* tetragonal Y2Ru2In (space group P4/mbm, No. 127): r2SCAN average Bader charge of Y 1.58 e, average Bader charge of Ru -1.38 e, average Bader charge of In -0.42 e
* hexagonal TiPd3 (space group P63/mmc, No. 194): r2SCAN average Bader charge of Ti 1.59 e, average Bader charge of Pd -0.53 e
* triclinic Hg2Se2Br (space group P-1, No. 2): r2SCAN+rVV10 average Bader charge of Hg 0.48 e, average Bader charge of Se -0.21 e, average Bader charge of Br -0.55 e
* monoclinic Sr3CeTi4O12 (space group Pm, No. 6): r2SCAN+U average Bader charge of Sr 1.62 e, average Bader charge of Ce 2.16 e, average Bader charge of Ti 2.30 e, average Bader charge of O -1.35 e